Computed values

| compound | symmetry | functional | cell volume V [Å³] | number of formula units Z | volume per atom [Å³] |
|---|---|---|---|---|---|
| SnSiO₄ | I4̄ | PET-OMAD-S (machine-learned potential) | 214.0 | 2 | 17.83 |